First-principles data

At the DFT-r2SCAN level, Pr23Ru7Tl4 (P63mc) shows a unit cell volume of 1991 Å³, a number of atoms in the cell of 68 and a volume per atom of 29.28 Å³.

At the r2SCAN+rVV10 level, Cu2U3O8(CO3)2(OH)2·4H2O (P-1) shows a unit cell volume of 409.6 Å³, a number of atoms in the cell of 37 and a volume per atom of 11.07 Å³.

According to r2SCAN+rVV10, AgGaGeTe4 (I-4) has a unit cell volume (14 atoms) of 430.8 Å³ and a volume per atom of 30.77 Å³.

According to r2SCAN+U, CoSn(PO4)2 (P21/m) has a unit cell volume of 285.4 Å³ and a number of atoms in the cell of 24.

At the HSE06+D3 level, Zr2Se3Te (C2/m) shows a unit cell volume (24 atoms) of 660.0 Å³ and a volume per atom of 27.50 Å³.

According to LAK, Zr3Ni2PdAl3 (P-62m) has a unit cell volume (Z = 1) of 153.7 Å³ and a volume per atom of 17.08 Å³.

According to vdW-DF-cx, LaNbO3 (Pm-3m) has a unit cell volume (5 atoms) of 66.86 Å³.

At the MACE-MPA-0 (machine-learned potential) level, Ti3AlO6 (R3) shows a unit cell volume (hexagonal axes, Z = 3) of 304.7 Å³.

According to HISS+SOC, RbGaBiH (P3m1) has a unit cell volume (Z = 1) of 112.5 Å³.

According to HSE06+D3(BJ), NbOClBr2 (C2) has a unit cell volume of 490.2 Å³ and a number of atoms in the cell of 20.

At the DFT-PBEsol level, NaCa2NSe (P4/mmm) (remark: doubtful: it relaxed to a cell whose proportions differ from the given one's by over 8%) shows a unit cell volume of 101.3 Å³, a number of formula units Z of 1 and a volume per atom of 20.25 Å³.

According to PET-OMAD-S (machine-learned potential), hafnium silicate (HfSiO4) (I41/amd) has a unit cell volume of 257.2 Å³ and a number of atoms in the cell of 24.

At the DFT-r2SCAN level, Ba2SmMgN3 (Cm) shows a unit cell volume (14 atoms) of 282.9 Å³ and a volume per atom of 20.21 Å³.

According to DFT-PBEsol, AgCuIn (I4mm) has a unit cell volume of 98.10 Å³ and a number of formula units Z of 2.

At the BKS (force field) level, low cristobalite (silica) shows a unit cell volume (12 atoms) of 158.1 Å³.

At the DFT-r2SCAN level, TaW7 (P-4m2) shows a unit cell volume of 131.4 Å³, a number of formula units Z of 1 and a volume per atom of 16.42 Å³.